Calculated properties

SrCaCuP₂O₈ (Cm, No. 8); r2SCAN+U with the gap of HSE06, with independent particles; film k at 365 nm: 0.00; index of refraction of the film at 365 nm: 1.71
CoRuSi3 (P-4c2); r2SCAN, with independent particles; film k at 365 nm: 1.96; index of refraction of the film at 365 nm: 3.42
Ir₂CuTe₄ (Fd3̄m, No. 227); r2SCAN, with independent particles; film k at 365 nm: 2.03; index of refraction of the film at 365 nm: 2.41
TaLi₅O₅ (C2/m, No. 12); r2SCAN with the gap of HSE06, with independent particles; film k at 365 nm: 0.00; index of refraction of the film at 365 nm: 1.92
Zr₂NaAsTe₂ (P3̄m1, No. 164); r2SCAN, with independent particles; film k at 365 nm: 1.61; index of refraction of the film at 365 nm: 3.16
β-copper(II) pyrovanadate; r2SCAN+U with the gap of HSE06, with independent particles; film k at 365 nm: 0.00; index of refraction of the film at 365 nm: 2.39
ReW₂C₃ (P6₃/mmc, No. 194); r2SCAN, with independent particles; film k at 365 nm: 2.29; index of refraction of the film at 365 nm: 3.28
Ti₂Sc₂O₇ (Fd3̄m, No. 227); r2SCAN with the gap of HSE06, with independent particles; film k at 365 nm: 0.00; index of refraction of the film at 365 nm: 2.52